First-principles data

| Crystal | Space group | Theory | Result |
|---|---|---|---|
| monoclinic CaZnF$_4$ | P2$_1$/c | r2SCAN | Zn–F nearest-neighbor distance 1.94 Å; Ca–F nearest-neighbor distance 2.21 Å |
| CaAl2Se2S2 | Cccm | r2SCAN | compression modulus 41 GPa |